DFT results

crystal & space group & case & functional & γ_surf [J/m²] \\
\hline
HgMgTe2 & R3m, #160 & (01-18)-oriented surface & r²SCAN & 0.26 \\
In15AlSb16 & Cm & (041) surface & r²SCAN & 0.39 \\